Computed values

NbP [Fdd2] | PET-OMat-S (machine-learned potential) | unit cell volume (Z = 8): 258.5 Å³ | volume per atom: 16.15 Å³
PaYK₂S₄ [P2/m] | r2SCAN+rVV10 | unit cell volume: 205.9 Å³ | number of atoms in the cell: 8